Computed values

- AsTe (space group #225): the relaxation of a second structure type (r2SCAN) ΔEg^DFT (initial phase → ZB phase) 0.00 eV, ΔV/V_initial (initial phase → zinc blende) 39.5 %